BeScSi2 in P4/nmm; PBE; net moment per formula unit: 0.00 μB
PdNi6V in P4/mmm; r²SCAN; total spin moment per formula unit: 1.2 μB
Mn4GaAlB4 in C2/m; r²SCAN (remark: another spin order may be lower); magnetic moment per formula unit: 9.12 μB
NbCoSr4O8 in Cmmm; r²SCAN; net moment: 0.00 μB per formula unit
TaCu5Pm2Ba4O14 in P4/mbm; r²SCAN (remark: 4f moments left out); total magnetic moment: 0.00 μB/formula unit
MnLaBaF7 in P2_12_12_1; r2SCAN+U (remark: the magnetic order is undecided); net magnetic moment: 5.0 μB/formula unit
RhPd2Cr in P4/mmm; r²SCAN (remark: doubtful; other calculations of this phase find no net moment); total magnetic moment: 2.33 μB per formula unit
CoMn3Si4 in R3; r²SCAN; total magnetic moment: 6.26 μB/formula unit
C8H24Cl2CuN4O8 in P-1; TM; magnetic moment per formula unit: 1.00 μB
Cd2K2O3 in P2_1/c; r²SCAN; magnetic moment per formula unit: 0.00 μB
Mo2TeSe3 in P3m1; r2SCAN+rVV10; magnetic moment: 0.00 μB/formula unit
W5CrIr6 in Immm; r²SCAN; total spin moment per formula unit: 0.00 μB
CaSn2Se4F2 in Aea2; r²SCAN; magnetic moment: 0.00 μB/formula unit
LiMg2InO4 in I-4m2; r2SCAN+rVV10; total magnetic moment: 0.00 μB/formula unit
RhPt2Zn in P4/mmm; r²SCAN; total magnetic moment: 0.00 μB per formula unit
ZrFe4As2 in P42/mnm; PBEsol; total magnetic moment: 5.64 μB/formula unit